First-principles data

We ran r2SCAN on BaSiO3 (P212121) (at 300 K) and found that its lattice thermal conductivity in 100 nm grains is 1.2 W/(m K) and its isochoric heat capacity is 1.83 MJ/(m³ K).